DFT results

Ni(001) on CaWO4(112) (scheelite structure) by r2SCAN+rVV10 -> spacing 1.33 Å
monoclinic copper germanium sulphide in Cc, Gd_Cu defect, 4a site (0, 0.08, 0), most favorable growth conditions for the defect by r2SCAN with HSE06 band edges (remark: further charges may be stable) -> formation energy with Fermi level at valence band top (charge 0) 3.08 eV, formation energy with Fermi level at valence band top (charge -1) 4.37 eV, formation energy with Fermi level at valence band top (charge -2) 5.69 eV